Computed values

[r²SCAN] orthorhombic BiAg2F5 (Pnma): b-axis hole effective mass = 2.7 m_0, m*h,a = 13 m_0, hole eff. mass (c direction) = 33 m_0
[r²SCAN] orthorhombic VS (Cmcm): b-axis hole effective mass = 2.2 m_0, m*h,a = 4.8 m_0, hole eff. mass (c direction) = 5.9 m_0